Simulation summary

tetragonal Fe4Al3Si [P4/mmm, #123]; r2SCAN (remark: doubtful: it relaxed to a cell whose proportions differ from the given one's by over 8%); conventional cell volume (Z = 1): 94.18 Å³
tetragonal TiVGe [P4/nmm, #129]; PBEsol; conventional cell volume: 87.84 Å³; number of formula units Z: 2; volume per atom: 14.64 Å³
rock salt scandium bismuthide [Fm-3m, #225]; PBE; conventional cell volume: 219.5 Å³; number of formula units Z: 4
scheelite-type lutetium arsenate; r2SCAN; conventional cell volume: 268.8 Å³; number of atoms in the cell: 24
monoclinic ZrSnTaSe4Te2 [Cm, #8]; PET-OMAD-S (machine-learned potential); conventional cell volume: 477.5 Å³; number of formula units Z: 2
tetragonal aluminum phosphate [I-4, #82]; PBEsol; conventional cell volume (Z = 2): 187.5 Å³
ZrTi2VSi4 [Pmmm]; PBE; conventional cell volume: 120.7 Å³; number of atoms in the cell: 8
tetragonal Sr4BaO5 [I4/mmm, #139]; MACE-MPA-0 (machine-learned potential); conventional cell volume: 369.7 Å³; number of formula units Z: 2
orthorhombic Mo2CS2 [Cmcm, #63]; r2SCAN; conventional cell volume (Z = 4): 391.2 Å³
rhombohedral holmium oxychloride [R-3m, #166]; r2SCAN+rVV10; conventional cell volume (hexagonal axes): 337.9 Å³; number of atoms in the cell: 18; volume per atom: 18.77 Å³
C32H16GeI2N8 [P-1]; r2SCAN+rVV10; conventional cell volume (59 atoms): 672.0 Å³
monoclinic Ag3Cd2BiO6 [C2/m, #12]; PBEsol; conventional cell volume (Z = 2): 372.8 Å³
monoclinic Y2W2O9 [P2_1/c, #14]; r2SCAN; conventional cell volume: 629.7 Å³; number of formula units Z: 4
SiSn [P3m1]; WC; conventional cell volume (6 atoms): 160.3 Å³; volume per atom: 26.71 Å³
SrNi4O8 [R-3m]; HSE06; conventional cell volume (hexagonal axes): 494.1 Å³; number of formula units Z: 3
antiperovskite Mn3ZnC [Pm-3m]; PBE; conventional cell volume: 57.92 Å³; number of formula units Z: 1
HfRu8Si7 [R3]; r2SCAN; conventional cell volume (hexagonal axes): 650.4 Å³; number of atoms in the cell: 48; volume per atom: 13.55 Å³
tetragonal Na4SrCaV8O24 [P422, #89]; PET-OMAD-S+D3(BJ) (machine-learned potential); conventional cell volume: 521.6 Å³; number of formula units Z: 1; volume per atom: 13.73 Å³
cubic MgSn3 [Pm-3m, #221]; vdW-DF-cx; conventional cell volume (4 atoms): 103.5 Å³
TiMoNH [R3m]; PBE; conventional cell volume (hexagonal axes, 12 atoms): 112.5 Å³
monoclinic Ga3Br5 [Cc, #9]; r2SCAN+rVV10; conventional cell volume: 1025 Å³; number of atoms in the cell: 32; volume per atom: 32.03 Å³
hexagonal LuPd2Pb [P6_3/mmc, #194]; r2SCAN; conventional cell volume: 162.9 Å³; number of atoms in the cell: 8
GaB2NAs2 [P3m1]; r2SCAN; conventional cell volume (Z = 1): 78.55 Å³; volume per atom: 13.09 Å³
monoclinic AlCo3Pt2 [P2/m, #10]; PBEsol; conventional cell volume: 74.86 Å³; number of formula units Z: 1
V3Al [Pm-3n]; r2SCAN+rVV10; conventional cell volume: 109.8 Å³; number of formula units Z: 2
orthorhombic RuPd2Co3Si3 [Amm2, #38]; MACE-MPA-0 (machine-learned potential); conventional cell volume: 222.2 Å³; number of atoms in the cell: 18
rhombohedral Ni4Zn3In [R-3m, #166]; r2SCAN; conventional cell volume (hexagonal axes): 300.0 Å³; number of formula units Z: 3
tetragonal Co7Al8 [P4/m, #83]; r2SCAN; conventional cell volume (30 atoms): 348.9 Å³
trigonal GeC4Si3 [P3m1, #156]; GFN1-xTB (tight binding); conventional cell volume: 93.76 Å³; number of formula units Z: 1
orthorhombic Rb2Na2HfTe4 [C222, #21]; PET-OMat-S (machine-learned potential); conventional cell volume (18 atoms): 792.8 Å³
monoclinic Zr2Mo3WN6 [Cm, #8]; PBEsol; conventional cell volume: 253.3 Å³; number of formula units Z: 2
orthorhombic ordered Sc2AgZn0.75Cd0.25 [Fmm2, #42]; r2SCAN; conventional cell volume (64 atoms): 1260 Å³; volume per atom: 19.69 Å³